Simulation summary

[r2SCAN] KRbSe2O8F2 in No. 1, (010)-plane biaxial strain: -3%: longest center-to-vertex distance in the Rb coordination polyhedron = 3.112 Å, strain perpendicular to the (010) plane = 3.046 %